DFT results

crystal, space group, theory, remark, result
NaH3Se2O6, P21/c, r2SCAN+D4, -, unit cell volume (24 atoms) 279.1 Å³; volume per atom 11.63 Å³
CsGeTlCl6, P312, PET-MAD-S 1.6+D3(BJ) (machine-learned potential), -, unit cell volume 312.1 Å³; number of formula units Z 1; volume per atom 34.68 Å³
Au3RbCs2, P4/mmm, r²SCAN, -, unit cell volume (Z = 1) 224.3 Å³
InGaAlAs3, P63mc, PBEsol, -, cell volume 293.9 Å³; number of formula units Z 2; volume per atom 24.49 Å³
LuCo3B2, P6/mmm, optB88-vdW, -, unit cell volume (Z = 1) 63.72 Å³; volume per atom 10.62 Å³
GaTlLa4Mg2N2, I4/mmm, optPBE-vdW, -, unit cell volume 472.8 Å³; number of atoms in the cell 20; volume per atom 23.64 Å³
PdCo10Fe3, P3m1, PBEsol, -, conventional cell volume (14 atoms) 152.7 Å³; volume per atom 10.91 Å³
ordered Ga0.5Al0.5N, R3m, PBEsol, -, "unit-cell volume (hexagonal axes, 24 atoms) 262.2 Å³"
Sr2Au2AsP, Amm2, PBEsol, -, unit cell volume 294.6 Å³; number of formula units Z 2
CaAsP2, P-1, r²SCAN, -, volume of the conventional unit cell 170.4 Å³; number of atoms in the cell 8
Zn6MgCa3N6F2, R3m, r²SCAN, -, cell volume (hexagonal axes) 652.3 Å³; number of atoms in the cell 54; volume per atom 12.08 Å³
Co2Pt2SiGe, Pm, r²SCAN, doubtful, cell volume V 157.4 Å³; number of atoms in the cell 12